CaLu2ZrN4 (No. 42)
functional: hybrid DFT (HSE06)
computed band gap: 1.6 eV

Al4P3As (No. 115)
functional: GFN1-xTB (tight binding)
arithmetic mean of the Voigt and Reuss shear moduli: 35.47 GPa
polycrystalline Young's modulus (Hill): 90.93 GPa
elastic constant C11: 124.8 GPa
elastic constant C12: 29.93 GPa
elastic constant C13: 53.92 GPa
elastic constant C33: 100.2 GPa

SrCaZnAs2 (No. 36), (010) facet, 8.2 Å thick layer
functional: vdW-DF3-opt2
remark: doubtful: it includes the strain energy of another functional's geometry
surface energy: 0.9 J/m^2

LiUGeO5 (C2/c)
functional: r²SCAN+U shifted to the HSE06 gap
direct absorption edge (α = 1 μm⁻¹): 5.12 eV
computed blueshift of the absorption onset from the bandgap: 1.18 eV
direct absorption edge (α = 10 μm⁻¹): 5.44 eV
α_direct at λ = 589 nm: 0.00 per μm
ideal solar cell efficiency for a 0.5 μm thick absorber with direct absorption only: 0.0 %

Mg2Cd3Se5 (No. 119)
functional: DFT (r2SCAN)
ordinary index of refraction no (E ⊥ c): 2.331
refractive index for polarisation parallel to the c-axis: 2.315

LaYAu (No. 38)
functional: DFT (r2SCAN)
density of states at the Fermi level with spin-orbit coupling: 0.78 per eV per atom

ThSi2-type BaGe2, spin-orbit: if heavy
functional: DFT (r2SCAN)
logarithmic average phonon frequency ω_log in r2SCAN, including any spin-orbit correction: 10.3 meV
r2SCAN London penetration depth λL in the clean limit, including any SOC correction: 98 nm
superconducting coherence length in the clean limit: 66 nm
relative spread of the superconducting gap over the Fermi surface (r2SCAN, with any SOC correction): 31 %
λ × mean-squared phonon energy from r2SCAN (SOC correction included, if any): 126 meV²

TiAuIn (F-43m), on the lattice of HfAuIn
functional: TPSSh
computed band gap: 0.7 eV

Sr10N5Br4Cl (No. 166)
functional: DFT (r2SCAN)
E_f: -1.6 eV/atom

Sc3GaTe6 (No. 36)
functional: r²SCAN+rVV10 shifted to the HSE06 gap
computed blueshift of the absorption onset from the bandgap: 0.38 eV
direct absorption edge (α = 10 μm⁻¹): 2.11 eV
α_direct at λ = 589 nm: 9.9 per μm
ideal solar cell efficiency for a 0.5 μm thick absorber with direct absorption only: 22.0 %

BaNd2ZnS5 (No. 140)
functional: r²SCAN shifted to the HSE06 gap
static refractive index n(0): 2.49
ion-clamped dielectric constant: 6.22
real refractive index (589 nm): 2.64
birefringence Δn at long wavelengths: 0.027
589 nm birefringence: 0.041
direct absorption edge (α = 1 μm⁻¹): 3.12 eV

(H3O)UO2(HSeO3)(SeO4) (No. 14)
functional: r²SCAN+rVV10
shortest H–O distance: 0.98 angstrom
shortest Se–O distance: 1.63 angstrom
shortest U–O distance: 1.77 angstrom

TlHBr2 (No. 140), (100) facet, 3.7 Å thick layer
functional: HISS
computed minimum vertical band gap: 4.295 eV

ZrOS (P213)
functional: hybrid DFT (HSE06)
computed band gap: 3.5 eV

CaAs2 (No. 11)
functional: BLYP+D3(BJ)
remark: doubtful: it includes the strain energy of another functional's geometry
E_f: -0.9 eV/atom

vertical AlOCl/PtSTe heterostructure of monolayers
functional: r²SCAN+rVV10 with HSE06 band edges
barrier height for electrons going from PtSTe to AlOCl: 2.30 eV

Sn4SiSe6 (No. 9)
functional: r²SCAN+SOC
valence-band spin splitting: 39 meV
conduction-band spin splitting: 94 meV

Cs2In2Bi2O (No. 12)
functional: r²SCAN+SOC
valence-band spin splitting: 0.00 meV
valence-band spin-splitting coefficient α: 0.00 eV Å
conduction-band spin splitting: 0.00 meV
spin-splitting strength α in the conduction band: 0.00 eV Å

CaAl2Ge2 (No. 164)
functional: DFT (r2SCAN)
interband part of Im ε(ω) at a photon energy of 0.5 eV: 0.57
interband part of Im ε(ω) at a photon energy of 0.75 eV: 0.18
interband part of Im ε(ω) at a photon energy of 1 eV: 0.39
interband part of Im ε(ω) at a photon energy of 1.25 eV: 0.54
interband part of Im ε(ω) at a photon energy of 1.5 eV: 1.9
interband part of Im ε(ω) at a photon energy of 2 eV: 7.6

LaBi2O4Se (No. 123)
functional: DFT (r2SCAN)
computed E_gap with SO coupling: 0.00 eV

Sc3In3Al2N8 (P3m1), Zn substituting for Al (site 2 of 2), 1 in 4
functional: hybrid DFT (HSE06)
remark: doubtful: it includes the strain energy of another functional's geometry
ΔE_sub: 5.0 eV

Zn(NH3)2Cl2 (Ima2)
functional: r²SCAN+rVV10
me*: 0.42 m₀

AgMg2GaTe4 (No. 82)
functional: r²SCAN+rVV10
E_f: -0.6 eV/atom

K2Ba(NO2)4 (No. 12)
functional: DFT (r2SCAN)
per-atom electron population of the occupied O(2p) states: 4.5
DOS-weighted average of E − E_VBM over occupied O 2p states: -3.92 eV

Ag2O3 (No. 43), biaxially strained by +2% in the (100) plane
functional: DFT (r2SCAN)
remark: doubtful
hole eff. mass (directional harmonic avg.): 3.143 m₀

Sn4TeSe3 (No. 6), (100) facet, top layer Sn, then TeSe
functional: r²SCAN+rVV10
work function φ: 4.0 eV

LaY2Pt (No. 63)
functional: DFT (r2SCAN)
magnetic moment: 0.3 μB/atom

CsClO4 (No. 125)
functional: hybrid DFT (HSE06)
computed Eg (direct): 7.45 eV

Ti3Mn2 (P4/mmm)
functional: r²SCAN+SOC
spin magnetisation: 0.23 T

La4Zr3O12 (No. 1), vacant O site (VO), site at 0.66 0.49 0.18, multiplicity 1, Wyckoff letter a
functional: r²SCAN with HSE06 band edges
(−2/−1) charge transition level above the VBM: 5.23 eV
(−2/−1) charge transition level below the CBM: 0.24 eV

Ba3In2O6 (No. 139), +0.75% [100] uniaxial strain
functional: PET-OMAD-S (machine-learned potential)
E_strain: 0.200 meV atom⁻¹
uniaxial stress (+ tensile, − compressive): 0.498 GPa

ScPdZn4 (F-43m)
functional: DFT (r2SCAN)
volume-specific absorption cross-section σ_abs/V of a small sphere in H₂O (400–700 nm): 14 μm²/μm³
volume-specific absorption cross-section σ_abs/V of a small sphere in H₂O (700–1350 nm): 2.8 μm²/μm³